First-principles data

## Al5 Ga1 in No. 65
DFT-r2SCAN results
E above hull: 32 meV per atom
cohesive energy E$_c$: 3.43 eV/atom
density of states at the Fermi level: 0.37 per eV per atom
bare linear specific-heat coefficient γ$_b$: 5.16 mJ/(mol K²)
density ρ: 3.53 g/cc

## Ti2Co2Ir2ZnAl in P-4m2
DFT-r2SCAN results
E above hull: 0.0 meV per atom
cohesive energy E$_c$: 5.50 eV/atom
density of states at the Fermi level: 0.29 per eV per atom
bare linear specific-heat coefficient γ$_b$: 5.52 mJ/(mol K²)
density ρ: 10.72 g/cc
E$_{form}$ (SOC): -0.725 eV/atom

## Ce8C3O4N in R-3m
DFT-r2SCAN results
E above hull: 1 meV per atom
cohesive energy E$_c$: 6.36 eV/atom
density of states at the Fermi level: 0.69 per eV per atom
bare linear specific-heat coefficient γ$_b$: 26.1 mJ/(mol K²)
density ρ: 7.64 g/cc

## Ag1 Rh2 Y3 in No. 123
PBEsol+DMFT results
γ$_{el}$: 10.650 mJ/(mol K²)

## As5 P3 Ta4 in No. 1
DFT-r2SCAN results
isotropically averaged linear thermal expansion coefficient (TEC) at 300 K: 6.156 ppm/K
macroscopic Grüneisen parameter at 300 K: 1.297
heat capacity at constant pressure (300 K): 274.2 J/(mol K)
298.15 K entropy: 329.4 J/(mol K)

## Fe14 Ga1 Ti1 in No. 65
DFT-r2SCAN results
E above hull: 11 meV per atom
cohesive energy E$_c$: 4.62 eV/atom
density of states at the Fermi level: 0.55 per eV per atom
bare linear specific-heat coefficient γ$_b$: 20.6 mJ/(mol K²)
density ρ: 7.76 g/cc

## B2 Co5 Mg2 Ti1 in No. 127
DFT-r2SCAN results
E above hull: 158 meV per atom
cohesive energy E$_c$: 4.59 eV/atom
density of states at the Fermi level: 0.33 per eV per atom
bare linear specific-heat coefficient γ$_b$: 7.7 mJ/(mol K²)
density ρ: 6.35 g/cc

## MoOCl3 in P21/c
r²SCAN+U+rVV10 results
S$_{vib}$(50 K): 22.5 J/(mol K)
S$_{vib}$(100 K): 58.0 J/(mol K)
S$_{vib}$(200 K): 116.5 J/(mol K)
S$_{vib}$(298 K): 157.5 J/(mol K)
S$_{vib}$(600 K): 237.5 J/(mol K)
S$_{vib}$(1000 K): 299.5 J/(mol K)
lab value: MoOCl3 (phase not stated): standard entropy = 163.85 J/(mol K)

## Er2 O4 Se1 Si1 in No. 57
DFT-r2SCAN results
S$_{vib}$(50 K): 16.8 J/(mol K)
S$_{vib}$(100 K): 53.6 J/(mol K)
S$_{vib}$(200 K): 122.4 J/(mol K)
S$_{vib}$(298 K): 176.8 J/(mol K)
S$_{vib}$(600 K): 294.4 J/(mol K)
S$_{vib}$(1000 K): 390.4 J/(mol K)

## Cu2 Mg1 S2 Se2 Si1 in No. 42
DFT-r2SCAN results
S$_{vib}$(50 K): 28.8 J/(mol K)
S$_{vib}$(100 K): 84.0 J/(mol K)
S$_{vib}$(200 K): 177.6 J/(mol K)
S$_{vib}$(298 K): 245.6 J/(mol K)
S$_{vib}$(600 K): 376.8 J/(mol K)
S$_{vib}$(1000 K): 476.8 J/(mol K)

## In1 Te1 in No. 194
r²SCAN+rVV10 results
E above hull: 61 meV per atom
cohesive energy E$_c$: 2.95 eV/atom
density of states at the Fermi level: 0.31 per eV per atom
bare linear specific-heat coefficient γ$_b$: 1.46 mJ/(mol K²)
density ρ: 6.72 g/cc
E$_{form}$ (SOC): -0.374 eV/atom
lab value: In1 Te1 (I4/mcm): density = 6.29 g/cm³ (298 K), formation enthalpy = -17.2 kcal/mol (298 K)

## Fe4 Ga1 Ir5 in No. 123
DFT-r2SCAN results
E above hull: 14 meV per atom
cohesive energy E$_c$: 5.96 eV/atom
density of states at the Fermi level: 0.25 per eV per atom
bare linear specific-heat coefficient γ$_b$: 6.0 mJ/(mol K²)
density ρ: 15.46 g/cc
E$_{form}$ (SOC): -0.231 eV/atom

## Bi3 In13 in No. 38
DFT-r2SCAN results
cohesive energy E$_c$: 2.34 eV/atom
density of states at the Fermi level: 0.39 per eV per atom
bare linear specific-heat coefficient γ$_b$: 14.9 mJ/(mol K²)
density ρ: 7.89 g/cc
E$_{form}$ (SOC): 0.031 eV/atom

## Ti3RhCo2 in P4/mmm
PBEsol+DMFT results
γ$_{el}$: 23.334 mJ/(mol K²)

## Al5 Co3 Ge1 Ni3 in No. 35, at the lattice parameters of Co$_3$Ru$_3$Al$_5$Ge
PBEsol+DMFT results
γ$_{el}$: 34.96 mJ/(mol K²)

## PdHf2O6 in P321
PET-MAD, harmonic, at constant volume, on a structure that the potential relaxed and DFT didn't results
harmonic heat capacity at 298 K by a learned potential: 169.2 J/(mol K)

## Ir2 Ni1 Pt2 Rh4 in No. 12
DFT-r2SCAN results
E above hull: 57 meV per atom
cohesive energy E$_c$: 5.78 eV/atom
density of states at the Fermi level: 1.14 per eV per atom
bare linear specific-heat coefficient γ$_b$: 24.21 mJ/(mol K²)
density ρ: 16.53 g/cc
E$_{form}$ (SOC): -0.010 eV/atom

## Ga1 N1 Ti2 in No. 166
PBEsol+DMFT results
γ$_{el}$: 5.076 mJ/(mol K²)

## Ti2CAs in R3m
DFT-r2SCAN results
E above hull: 78 meV per atom
cohesive energy E$_c$: 5.91 eV/atom
density of states at the Fermi level: 0.65 per eV per atom
bare linear specific-heat coefficient γ$_b$: 6.12 mJ/(mol K²)
density ρ: 5.72 g/cc

## Ba4Mg3 in I4/mmm
DFT-r2SCAN results
E above hull: 60 meV per atom
cohesive energy E$_c$: 1.90 eV/atom
density of states at the Fermi level: 0.84 per eV per atom
bare linear specific-heat coefficient γ$_b$: 13.86 mJ/(mol K²)
density ρ: 3.19 g/cc

## Ga2 Rh3 S2 in No. 166
DFT-r2SCAN results
E above hull: 156 meV per atom
cohesive energy E$_c$: 4.52 eV/atom
density of states at the Fermi level: 0.46 per eV per atom
bare linear specific-heat coefficient γ$_b$: 7.49 mJ/(mol K²)
density ρ: 7.62 g/cc

## Au1 Cd1 Yb1 in No. 62
DFT-r2SCAN results
E above hull: 0.0 meV per atom
cohesive energy E$_c$: 2.88 eV/atom
density of states at the Fermi level: 0.72 per eV per atom
bare linear specific-heat coefficient γ$_b$: 5.07 mJ/(mol K²)
density ρ: 11.69 g/cc
E$_{form}$ (SOC): -0.733 eV/atom

## Bi1 La1 O6 Sb1 in No. 14
PET-MAD, harmonic, at constant volume, on a structure that the potential relaxed and DFT didn't results
harmonic heat capacity at 298 K by a learned potential: 177.3 J/(mol K)

## Rh2 Sn1 Y1 in No. 225
DFT-r2SCAN results
E above hull: 4 meV per atom
cohesive energy E$_c$: 5.38 eV/atom
density of states at the Fermi level: 0.49 per eV per atom
bare linear specific-heat coefficient γ$_b$: 4.68 mJ/(mol K²)
density ρ: 9.50 g/cc
E$_{form}$ (SOC): -0.806 eV/atom

## Mo1 Rh1 Zr6 in No. 139
DFT-r2SCAN results
E above hull: 48 meV per atom
cohesive energy E$_c$: 5.85 eV/atom
density of states at the Fermi level: 1.03 per eV per atom
bare linear specific-heat coefficient γ$_b$: 19.36 mJ/(mol K²)
density ρ: 7.55 g/cc

## K2FeF5 in Pnma
r²SCAN+U results
S$_{vib}$(50 K): 24.0 J/(mol K)
S$_{vib}$(100 K): 77.6 J/(mol K)
S$_{vib}$(200 K): 168.8 J/(mol K)
S$_{vib}$(298 K): 235.2 J/(mol K)
S$_{vib}$(600 K): 364.8 J/(mol K)
S$_{vib}$(1000 K): 464.8 J/(mol K)

## MnFeAl12 in Amm2
DFT-r2SCAN results
E above hull: 8 meV per atom
cohesive energy E$_c$: 3.77 eV/atom
density of states at the Fermi level: 0.24 per eV per atom
bare linear specific-heat coefficient γ$_b$: 8.0 mJ/(mol K²)
density ρ: 3.47 g/cc

## FeAlAm3S7 in P63
DFT-r2SCAN results
E above hull: 12 meV per atom
cohesive energy E$_c$: 4.60 eV/atom
density of states at the Fermi level: 0.63 per eV per atom
bare linear specific-heat coefficient γ$_b$: 17.9 mJ/(mol K²)
density ρ: 6.59 g/cc
E$_{form}$ (SOC): -1.642 eV/atom

## Ir1 Sc4 Zn1 in No. 216
DFT-r2SCAN results
E above hull: 54 meV per atom
cohesive energy E$_c$: 4.67 eV/atom
density of states at the Fermi level: 0.89 per eV per atom
bare linear specific-heat coefficient γ$_b$: 12.54 mJ/(mol K²)
density ρ: 5.94 g/cc
E$_{form}$ (SOC): -0.548 eV/atom

## O12 Ru2 Sr6 Ti1 in No. 12
DFT-r2SCAN results
constant-volume heat capacity at 50 K: 80 J/(mol K)
constant-volume heat capacity at 100 K: 210 J/(mol K)
constant-volume heat capacity at 200 K: 363 J/(mol K)
constant-volume heat capacity at 298 K: 433 J/(mol K)
constant-volume heat capacity at 600 K: 496 J/(mol K)
constant-volume heat capacity at 1000 K: 512 J/(mol K)

## Mo1 Sc2 Si5 in No. 107
PBEsol+DMFT results
γ$_{el}$: 9.376 mJ/(mol K²)

## MnTiTe4 in P2/m
r²SCAN+rVV10 results
E above hull: 32 meV per atom
cohesive energy E$_c$: 3.65 eV/atom
density of states at the Fermi level: 0.43 per eV per atom
bare linear specific-heat coefficient γ$_b$: 6.00 mJ/(mol K²)
density ρ: 6.13 g/cc
E$_{form}$ (SOC): -0.589 eV/atom